Computed values

Compound & Space group & Functional & Magnetic moment [μB per formula unit] \\
\hline
Mo$_2$O$_{11}$P$_2$ & No. 7 & r2SCAN+U & 0.00 \\